formula & space group & functional & remark & lattice thermal conductivity anisotropy ratio κ$_{max}$/κ$_{min}$ at 300 K (BTE, r2SCAN) & lowest directional κ$_{L}$ at 300 K (r2SCAN, phonon BTE) [W/m-K] & direction-averaged lattice contribution to the thermal conductivity at 300 K from Boltzmann transport theory at the r2SCAN level [W/m-K] \\
\hline
Sc2IrO6 & P42/mnm & Boltzmann equation in r2SCAN & without scattering by spins & 1.06 & 13.27 & 13.55 \\